DFT results

r2SCAN+D3(BJ)-ATM gives HgZn3SeTe3 [Pmm2] a volume of the unit cell of 225.1 Å³ and a number of formula units Z of 1.
SevenNet-0 (machine-learned potential) gives Na4LiRuO4 [C2] a volume of the unit cell of 278.2 Å³ and a number of formula units Z of 2.
r2SCAN+rVV10 gives K2ScInCl6 [R-3] a volume of the unit cell (hexagonal axes, 30 atoms) of 892.3 Å³.
DFT-r2SCAN gives CaPdPtAu4 [I-4m2] a volume of the unit cell of 259.4 Å³, a number of atoms in the cell of 14 and a volume per atom of 18.53 Å³.
DFT-r2SCAN predicts that Ho3SbO7 [Cmcm] has a volume of the unit cell (Z = 4) of 570.7 Å³ and a volume per atom of 12.97 Å³.
DFT-PBEsol predicts that InGaAl4As6 [P3m1] has a volume of the unit cell (12 atoms) of 284.3 Å³.
DFT-HSE06 predicts that KNaCu2TeSe [C2/m] has a volume of the unit cell (24 atoms) of 589.2 Å³.
DFT-r2SCAN predicts that La(CN2)Br [P21/m] has a volume of the unit cell (10 atoms) of 170.4 Å³.
DFT-PBEsol predicts that beta-AgI [P63mc] has a volume of the unit cell of 134.0 Å³, a number of atoms in the cell of 4 and a volume per atom of 33.50 Å³.
r2SCAN+rVV10 predicts that InGaAlP3 [P63mc] has a volume of the unit cell of 263.3 Å³, a number of formula units Z of 2 and a volume per atom of 21.94 Å³.
GFN1-xTB (tight binding) predicts that Mo3ReS6Se2 [P3m1] (remark: doubtful: it relaxed to a cell whose proportions differ from the given one's by over 8%) has a volume of the unit cell (Z = 1) of 218.2 Å³ and a volume per atom of 18.19 Å³.
Stillinger-Weber (force field) gives Zn5Hg2S6Se [Imm2] a volume of the unit cell (Z = 2) of 605.9 Å³.
DFT-HSE06 gives Ag4Hg2SiGeS6Te2 [Pm] a volume of the unit cell of 399.0 Å³ and a number of atoms in the cell of 16.
r2SCAN+U+rVV10 gives NiS2O6F2 [P-3] a volume of the unit cell of 138.4 Å³, a number of atoms in the cell of 11 and a volume per atom of 12.58 Å³.
SevenNet-l3i5 (machine-learned potential) predicts that ZnCdIn4O8 [F-43m] has a volume of the unit cell of 778.9 Å³ and a number of atoms in the cell of 56.
DFT (LDA) predicts that K3RbAg2Bi2 [Pm] has a volume of the unit cell of 264.5 Å³ and a number of formula units Z of 1.
DFT-HSE06 gives Sc5Co4In [P4/mmm] (remark: doubtful) a volume of the unit cell of 177.5 Å³, a number of atoms in the cell of 10 and a volume per atom of 17.75 Å³.
r2SCAN+rVV10 gives beryllium fluoride [P4_12_12] a volume of the unit cell (Z = 4) of 129.6 Å³.
rSCAN gives Mg2YBiO6 [R3] a volume of the unit cell (hexagonal axes, 30 atoms) of 363.2 Å³.
DFT-r2SCAN gives Ge3Si [P2_1/m] a volume of the unit cell of 352.3 Å³, a number of formula units Z of 4 and a volume per atom of 22.02 Å³.
HISS predicts that scandium digermanide [Cmcm] has a volume of the unit cell of 217.6 Å³ and a number of atoms in the cell of 12.
PET-OMat-S (machine-learned potential) predicts that Sc3IrCuNiAl3 [P-62m] has a volume of the unit cell (Z = 2) of 305.0 Å³.
vdW-DF2 gives KIn(TeO3)2 [Pnma] a volume of the unit cell (40 atoms) of 709.6 Å³ and a volume per atom of 17.74 Å³.
DFT-r2SCAN gives PtAuGaSi [Pmn2_1] a volume of the unit cell (8 atoms) of 131.4 Å³.